formula & symmetry & functional & remark & result \\
\hline
SnH$_4$ & No. 15 & optPBE-vdW & - & volume of the unit cell (20 atoms) 331.1 Å³ \\
Ga2PuBr5 & Fmmm & r2SCAN+rVV10 & - & volume of the unit cell 1164 Å³; number of formula units Z 4 \\
Ga$_2$Al$_4$O$_9$ & No. 165 & r²SCAN & - & volume of the unit cell 266.1 Å³; number of formula units Z 2; volume per atom 8.870 Å³ \\
MnRuO$_3$ & No. 161 & r²SCAN & doubtful & volume of the unit cell (hexagonal axes, 30 atoms) 310.0 Å³ \\
Rb$_2$PdPtS$_3$ & No. 69 & r2SCAN+rVV10 & - & volume of the unit cell 1433 Å³; number of formula units Z 8; volume per atom 25.59 Å³ \\
CsNbW$_2$Se$_6$ & No. 189 & r2SCAN+rVV10 & - & volume of the unit cell (10 atoms) 272.3 Å³ \\
ScGe$_3$ & No. 65 & r²SCAN & - & volume of the unit cell (Z = 4) 295.8 Å³; volume per atom 18.49 Å³ \\
Ba$_3$SnN & No. 14 & HSE & - & volume of the unit cell (20 atoms) 678.6 Å³ \\
MgCu2-type ZrV$_2$ & - & MACE-MPA-0 (machine-learned potential) & - & volume of the unit cell (24 atoms) 398.0 Å³; volume per atom 16.58 Å³ \\
Li$_3$NiCoMnO$_6$ & No. 5 & r2SCAN+D3 & - & volume of the unit cell (Z = 2) 196.8 Å³ \\
Co2Ni2IrAl5 & P2/m & SevenNet-l3i5 (machine-learned potential) & - & volume of the unit cell 122.7 Å³; number of formula units Z 1 \\
Gd$_2$SnO$_5$ & No. 166 & r2SCAN+rVV10 & - & volume of the unit cell (hexagonal axes, 24 atoms) 308.2 Å³ \\
GaAl$_3$As$_4$ & No. 6 & LDA & - & volume of the unit cell (8 atoms) 178.6 Å³ \\
zincblende InBi & - & BLYP & - & volume of the unit cell 348.0 Å³; number of formula units Z 4 \\
NiPt5 & Cmmm & r²SCAN & - & volume of the unit cell (Z = 2) 176.5 Å³; volume per atom 14.71 Å³ \\
WMoCSi & P3m1 & PET-MAD-S 1.6 (machine-learned potential) & - & volume of the unit cell (4 atoms) 49.97 Å³ \\